First-principles data

Within r²SCAN, the (0001) surface of alpha-quartz SiO2 (space group P3221) (ending in O over Si) is found to have a displacement of surface oxygen atoms away from the middle of the slab of -0.15 Å.

The (010) facet of Mg2InSbN4 (space group Pmn21) (outermost layer Mg2N2, subsurface InSbN) was studied in r²SCAN, where its displacement of surface magnesium atoms away from the middle of the slab equals -0.22 Å and its displacement of surface nitrogen atoms away from the middle of the slab equals -0.04 Å.

Within r²SCAN, the (101) facet of CaAu2Si2 (space group I4/mmm) (outermost layer a half layer of Ca, subsurface Au) is found to have a displacement of surface calcium atoms away from the middle of the slab of -0.26 Å.

Within r2SCAN+rVV10, the (111) facet of Cu(OTf)2 (space group P-1) (outermost layer CS, subsurface OF) is found to have a displacement of surface carbon atoms away from the middle of the slab of -0.66 Å and a displacement of surface sulfur atoms away from the middle of the slab of 0.07 Å.

Within r²SCAN, the (001) facet of Pd3Te2 (space group Cmcm) (outermost layer a half layer of PdTe, subsurface Pd) is found to have a displacement of surface palladium atoms away from the middle of the slab of -0.33 Å and a displacement of surface tellurium atoms away from the middle of the slab of 0.01 Å.

Within r²SCAN, the (031) facet of cementite-type tricobalt carbide (outermost layer C, subsurface 2 Co) is found to have a displacement of surface carbon atoms away from the middle of the slab of -0.39 Å.

Within r²SCAN, the (114) facet of Y3ScIn12 (space group P4/mmm) (outermost layer Y3ScIn12, subsurface Y3ScIn12) is found to have a displacement of surface scandium atoms away from the middle of the slab of -0.23 Å.

Within r²SCAN, the (110) surface of La3InB (space group Pm-3m) (ending in half a plane of La over LaInB) is found to have a displacement of surface lanthanum atoms away from the middle of the slab of -0.56 Å.

The (010) surface of Sn2OF2 (space group C2/m) (ending in Sn over 2 F) was studied in r2SCAN+rVV10, where its displacement of surface tin atoms away from the middle of the slab equals 0.00 Å.

Within r2SCAN+rVV10, the (10-10) facet of Tb5Sb3 (space group P63/mcm) (outermost layer Sb, subsurface Tb) is found to have a displacement of surface antimony atoms away from the middle of the slab of 0.04 Å.

Within r2SCAN+U, the (100) facet of β-iron(II) sulfate (outermost layer O, subsurface S and 3 O) is found to have a displacement of surface oxygen atoms away from the middle of the slab of -0.04 Å.

Within r²SCAN, the (001) facet of Nd5Ga3 (space group I4/mcm) (outermost layer a half layer of Ga, subsurface 2 Nd) is found to have a displacement of surface gallium atoms away from the middle of the slab of -0.68 Å.

Within r²SCAN, the (001) surface of AgInTiS3 (space group Cmcm) (ending in half a plane of AgInS over S) is found to have a displacement of surface silver atoms away from the middle of the slab of -0.51 Å, a displacement of surface indium atoms away from the middle of the slab of -0.17 Å and a displacement of surface sulfur atoms away from the middle of the slab of 0.24 Å.

Within r²SCAN, the (001) facet of NiAsO2 (space group P2/c) (outermost layer O, subsurface NiAs) is found to have a displacement of surface oxygen atoms away from the middle of the slab of -0.11 Å.

Within r²SCAN, the (001) facet of YCoC (space group P42/mmc) (outermost layer a half layer of CoC, subsurface Y) is found to have a displacement of surface cobalt atoms away from the middle of the slab of -0.21 Å and a displacement of surface carbon atoms away from the middle of the slab of -0.17 Å.

The (001) facet of ZrP2S8 (space group P-4n2) (outermost layer S, subsurface a half layer of S, P and S) was studied in r2SCAN+rVV10, where its displacement of surface sulfur atoms away from the middle of the slab equals 0.12 Å.